[r2SCAN+U] brownmillerite Co₂O₅Sr₂ in Pnma: mass per unit volume = 5.17 g/cm³, formation energy with respect to competing phases = 1 meV atom⁻¹
[r²SCAN] tetragonal Au₂GaMn in P4/mmm: mass per unit volume = 12.80 g/cm³, cohesive energy E_c = 3.43 eV per atom, density of states at the Fermi energy = 0.286 per eV per atom
[r²SCAN] Ca2CoH5 in I4mm: mass per unit volume = 2.79 g/cm³, formation energy with respect to competing phases = 19 meV atom⁻¹, cohesive energy E_c = 3.13 eV per atom
[PBE] cubic TeZn in F-43m: mass per unit volume = 5.43 g/cm³, cohesive energy E_c = 2.23 eV per atom [experiment: density 5.51 g/cm³ (300 K), cohesive energy 104.6 kcal/mol, or 2.268 eV per atom]
[r2SCAN+rVV10] monoclinic AgP₂RhSe₆ in P2/c: mass per unit volume = 5.39 g/cm³, cohesive energy E_c = 3.52 eV per atom
[r2SCAN+rVV10] graphane (CH) in P-3m1: mass per unit volume = 1.70 g/cm³, cohesive energy E_c = 5.14 eV per atom
[r²SCAN] TlGaO2 in I-42d: mass per unit volume = 7.95 g/cm³, formation energy with respect to competing phases = 26 meV atom⁻¹, cohesive energy E_c = 4.20 eV per atom
[r²SCAN] monoclinic AuPd₂Ra₂Tl in Cm: mass per unit volume = 10.18 g/cm³, cohesive energy E_c = 3.27 eV per atom, density of states at the Fermi energy = 0.584 per eV per atom